When Nb$_{3}$RuS$_{6}$ in P6$_{3}$22, hexagonal is calculated with r2SCAN, the plasma energy is 1.16 eV, the square root of the mean-square Fermi velocity is 1.95 ×10⁵ m/s, the interconnect figure of merit ρλ is 84.4 ×10⁻¹⁶ Ω m², the lowest free-carrier plasma energy is 0.60 eV, the maximum plasma frequency is 1.82 eV and the ρλ along the most favorable axis is 39.8 ×10⁻¹⁶ Ω m².
When Au$_{7}$Hg in P-6m2, hexagonal is calculated with r2SCAN, the V/N is 17.9 Å³ per atom.
When MgPdSr in Pnma, orthorhombic is calculated with r2SCAN, the phonon energy ħω below which 50% of the resistivity ρ(77 K) arises is 10 meV.
When TiIrPtFe in Pmmm is calculated with r2SCAN (remark: doubtful), the D(E) averaged from about 0.2 eV below to about 0.2 eV above E$_{F}$ is 0.498 states/eV per atom, the mean Fermi velocity ⟨v$_{F}$⟩ is 4.233 10⁵ m/s, the DOS spin polarization near E$_{F}$ is -70.31 % and the highest spin magnetic moment among all atomic sites is 3.005 μB.
We ran r2SCAN on Ba2Zn3AlGe4 in P-4m2 and found that its Al quadrupolar coupling constant C$_{Q}$ (absolute value) is 3.54 MHz and its highest ν$_{NQR}$(Al) is 1.06 MHz.
When ditantalum silicide in I4/mcm, tetragonal is calculated with r2SCAN, the electron-phonon coupling strength is 0.40, the Σλ_ν/λ for the three lowest phonon branches (ν = 1–3) is 38 %, the superconducting transition temperature is 0.28 K, the anisotropic superconducting transition temperature is 0.37 K, the critical temperature T$_{c}$ estimated with McMillan's equation is 0.31 K and the Tc (Allen-Dynes) is 0.31 K.
When F$_{2}$OPb$_{2}$ in P4$_{2}$/nmc, tetragonal is calculated with r2SCAN, the static dielectric constant is 20.8.
We ran r2SCAN+rVV10 with HSE06 band edges on a N atom occupying a Se lattice site ($\mathrm{N_{Se}}$) in ordered Cd$_{0.25}$Zn$_{0.75}$Se in P-4m2, tetragonal (site 2g at 0 0.5 0.62) and found that its acceptor ionization energy (0/-1) is 0.10 eV and its (0/-1) charge transition level below the CBM is 2.01 eV.
When Mg on V's site in brannerite-type MgV2O6 in C2/m is calculated with r2SCAN with HSE06 band edges, the (+3/+2) charge transition level above the VBM is 0.12 eV, the (+3/+2) charge transition level below the CBM is 4.04 eV, the acceptor ionization energy (0/-1) is 2.52 eV, the (0/-1) charge transition level below the CBM is 1.64 eV, the (-1/-2) charge transition level above the VBM is 2.53 eV and the (-1/-2) charge transition level below the CBM is 1.63 eV.
When ZrGeTe in P4/nmm is calculated with PET-OMAD-S (machine-learned potential), the Hill-averaged shear modulus G$_{H}$ is 57.40 GPa, the Hill-averaged Young's modulus is 143.2 GPa, the single-crystal elastic constant C11 is 153.7 GPa, the single-crystal elastic constant C12 is 71.60 GPa, the single-crystal elastic constant C13 is 66.12 GPa and the single-crystal elastic constant C33 is 136.3 GPa.
When Eu$_{3}$GaO$_{6}$ in Cmc2$_{1}$, orthorhombic is calculated with r2SCAN, the incompressibility is 133 GPa.
We ran HSE06 on cubic rubidium lead trichloride and found that its E$_{form}$ is -1.56 eV per atom.